According to DFT (PBEsol), RuCuAl [Cmcm] has a unit cell volume (Z = 4) of 155.4 Å³.

At the WC level, YLuN₂ [P-3m1] shows a volume of the unit cell of 164.9 Å³, a number of atoms in the cell of 12 and a volume per atom of 13.74 Å³.

According to r2SCAN+U, SrCoPuO₆ [P-31c] has a conventional cell volume of 249.7 Å³ and a number of formula units Z of 2.

At the DFT (r2SCAN) level, LiYHfS₄ [Imma] shows a unit cell volume (Z = 4) of 644.0 Å³.

According to SevenNet-l3i5 (machine-learned potential), V₅Cr₃ [P4/mmm] has a unit-cell volume of 100.5 Å³ and a number of atoms in the cell of 8.

According to vdW-DF2, Li4Co7O16 [P21] has a volume of the conventional unit cell (54 atoms) of 553.5 Å³ and a volume per atom of 10.25 Å³.

According to DFT (r2SCAN), KLaPo₂ [P6₃/mmc] has a cell volume (Z = 2) of 336.2 Å³.

According to DFT (r2SCAN), Ca2NiZn7 [P-4m2] has a cell volume V (Z = 1) of 178.4 Å³.

According to r2SCAN+U, Mg6FeVO8 [Cmmm] has a unit cell volume (Z = 2) of 305.9 Å³.

At the DFT (r2SCAN) level, SrTe [F-43m] shows a unit cell volume (Z = 4) of 413.2 Å³.

At the DFT (PBE) level, B1 lead(II) telluride shows a conventional cell volume (Z = 4) of 283.2 Å³ and a volume per atom of 35.41 Å³.

At the HSE06+D3 level, PdPt₁₇S₃₆ [P2/m] shows a unit-cell volume (54 atoms) of 922.9 Å³.